Crystal, Space group, System, Functional, K0 [GPa]
Cd2HfZrN4, P2/m, on the lattice of Mg2HfZrN4, HISS+SOC, 329
Co2GeSi, P2_1, -, r2SCAN, 209